Calculated properties

ScCo5Ga7 [No. 44]
functional: r2SCAN
distance to the convex hull: 44 meV per atom
E_coh: 3.92 eV atom⁻¹
density of states at the Fermi level: 0.45 per eV per atom
bare Sommerfeld coefficient: 13.8 mJ/(mol K²)
mass density: 7.80 g/cc